[r²SCAN+rVV10] CsAlTa₄Te₄ [P4/m]: magnetic moment = 0.00 μB per formula unit
[rev-vdW-DF2] 1T-zirconium diselenide: magnetic moment = 0.00 μB per formula unit
[PBE0] hexagonal iron germanide: magnetic moment = 2.65 μB per formula unit
[LDA] SrSb [Fm3̄m]: magnetic moment = 0.00 μB per formula unit
[r²SCAN] Cu₂Ge₂O₇ [C2/m]: magnetic moment = 0.00 μB per formula unit
[r²SCAN] Sr₅Ir₂O₉ [P321]: magnetic moment = 0.00 μB per formula unit
[HSE] Ba₂OTe [P4/nmm]: magnetic moment = 0.00 μB per formula unit
[r²SCAN+U+rVV10] Cs₃MnCl₅ [I4/mcm]: magnetic moment = 0.00 μB per formula unit
[r²SCAN] MnNi₄Ga₂Al [R3̄m]: magnetic moment = 4.53 μB per formula unit
[GGA-PBEsol] Ti₂Co₃Ni₂Al₃ [P4mm]: magnetic moment = 0.00 μB per formula unit
[rev-vdW-DF2] Pt7Ni5 [Pmm2]: magnetic moment = 4.92 μB per formula unit
[r²SCAN+U] CuFe₅O₈ [F4̄3m]: magnetic moment = 15.00 μB per formula unit
[PBE+U] GdCr₆Ge₆ [P6/mmm] (remark: another spin order may be lower): magnetic moment = 6.12 μB per formula unit
[vdW-DF-C09] CoNiI4 [C2/m] (remark: another spin order may be lower): magnetic moment = 2.90 μB per formula unit
[LDA] MoAu₂ [P6/mmm]: magnetic moment = 0.00 μB per formula unit
[r²SCAN] Rh₂Si [P6̄2m]: magnetic moment = 0.00 μB per formula unit
[r²SCAN] Cu5Si3 [I4/mmm]: magnetic moment = 0.00 μB per formula unit
[r²SCAN] yttrium metaborate [Ibam]: magnetic moment = 0.00 μB per formula unit
[r²SCAN+U] vanadium tetrachloride [P2₁/c] (remark: the magnetic order is undecided): magnetic moment = 1.0 μB per formula unit
[r²SCAN] TiNbO₄ [I4̄m2]: magnetic moment = 0.78 μB per formula unit
[r²SCAN] CeRuB₂ [Pnma]: magnetic moment = 0.00 μB per formula unit
[LDA] cubic SRO: magnetic moment = 1.15 μB per formula unit
[r²SCAN] sodium thioarsenate [P6₃mc]: magnetic moment = 0.00 μB per formula unit
[HSE] Ag₂CdGeSeS₃ [Cm]: magnetic moment = 0.00 μB per formula unit
[r²SCAN+rVV10] Y₄Te₇ [C2/m]: magnetic moment = 0.00 μB per formula unit
[GGA-PBE] Mn3Si [Fm-3m] (remark: doubtful): magnetic moment = 1.03 μB per formula unit
[r²SCAN] Cu₃InO₆ [C2/m]: magnetic moment = 0.00 μB per formula unit
[PBEsol+SOC] TlUF₆ [R3̄] (remark: another spin order may be lower): magnetic moment = 0.77 μB per formula unit
[r²SCAN] Tb₅YN₄ [R3̄m] (remark: 4f moments left out; the magnetic order is undecided): magnetic moment = 0.00 μB per formula unit
[PBEsol+SOC] Fe₁₀Ga₅Sn [Immm] (remark: another spin order may be lower): magnetic moment = 19.83 μB per formula unit
[r²SCAN+rVV10] ScTi2PtN [I4/mcm]: magnetic moment = 0.00 μB per formula unit
[r²SCAN] Ni₂Pd₃Cu₂Au [P4̄m2]: magnetic moment = 2.43 μB per formula unit